DFT results

| Compound | Symmetry | Theory | Result |
|---|---|---|---|
| SmIO5 | C2/c | r²SCAN+rVV10 | unit-cell volume (28 atoms) 397.9 Å³; volume per atom 14.21 Å³ |
| orthorhombic Ca4RuIrRh2N4 | Fmmm | r²SCAN+SOC | unit-cell volume 760.3 Å³; number of formula units Z 4 |